## Al₃Ga₂InAs₆ (No. 156)
optB88-vdW results
cell volume V: 297.1 Å³
number of formula units Z: 1
volume per atom: 24.76 Å³

## SiCAs₂ (No. 31)
r2SCAN+D3(BJ) results
cell volume V (8 atoms): 135.3 Å³

## PtMoTa₂ (No. 225)
PBEsol results
cell volume V: 261.6 Å³
number of atoms in the cell: 16
volume per atom: 16.35 Å³

## Ge4SSeTe2 (Cm)
LDA results
cell volume V: 730.7 Å³
number of formula units Z: 4
volume per atom: 22.84 Å³

## AlOsSc₂ (No. 123)
r2SCAN results
cell volume V: 71.68 Å³
number of atoms in the cell: 4

## GaAl₂Mn₆B₆ (No. 12)
PBEsol results
cell volume V (Z = 2): 268.4 Å³
volume per atom: 8.947 Å³

## GaY₃S₆ (No. 36)
r2SCAN results
cell volume V (Z = 4): 916.8 Å³
volume per atom: 22.92 Å³

## NiFe₂ (No. 63)
PBEsol results
cell volume V (12 atoms): 130.8 Å³
volume per atom: 10.90 Å³

## W₆Si₃C₂N (No. 3)
r2SCAN results
cell volume V (Z = 1): 156.0 Å³
volume per atom: 13.00 Å³

## Cu2ZrP2 (P-3m1)
HSE12 results
cell volume V (Z = 1): 77.64 Å³
volume per atom: 15.53 Å³

## stannite-type SnMnCu₂S₄
PBE results
cell volume V: 331.5 Å³
number of formula units Z: 2
volume per atom: 20.72 Å³

## GaSb (No. 119)
MACE-MPA-0 (machine-learned potential) results
cell volume V: 95.94 Å³
number of atoms in the cell: 4

## Al₂Rh₃Mo (No. 123)
PBEsol results
cell volume V: 80.96 Å³
number of formula units Z: 1

## KRuWO6 (P4/nmm)
r2SCAN results
cell volume V: 241.6 Å³
number of formula units Z: 2
volume per atom: 13.42 Å³

## matlockite-type BaFBr
PBEsol results
cell volume V (Z = 2): 146.5 Å³

## CuRbSe (No. 62)
PBEsol results
cell volume V: 324.0 Å³
number of formula units Z: 4